Simulation summary

We ran r2SCAN on non-crystalline As30Ge15Sb13Te42 (remark: a learned potential made the glass) and found that its zero-frequency dielectric constant is 28.781.
We ran r2SCAN on amorphous Si58Al35Ca7 oxynitride with 14% N (remark: a learned potential made the glass) and found that its zero-frequency dielectric constant is 6.286.
When non-crystalline Ge18Se29Te27S26 is calculated with r2SCAN+rVV10 (remark: a learned potential made the glass), the zero-frequency dielectric constant is 11.8.
We ran r2SCAN on non-crystalline 28.9Al2O3-51.9ZnO-19.3In2O3 (mol%) (remark: a learned potential made the glass) and found that its zero-frequency dielectric constant is 12.105.
We ran r2SCAN on non-crystalline 62.1SiO2-19.3La2O3-18.6Al2O3 (mol%) (remark: a learned potential made the glass) and found that its zero-frequency dielectric constant is 10.853.
We ran r2SCAN on non-crystalline 73.4ZnO-26.6Ga2O3 (mol%) (remark: a learned potential made the glass) and found that its zero-frequency dielectric constant is 12.513.
We ran r2SCAN on non-crystalline 63.9Al2O3-27.9GeO2-8.2SiO2 (mol%) (remark: a learned potential made the glass) and found that its zero-frequency dielectric constant is 8.790.
We ran r2SCAN on non-crystalline Si44Te56 (remark: a learned potential made the glass) and found that its zero-frequency dielectric constant is 10.797.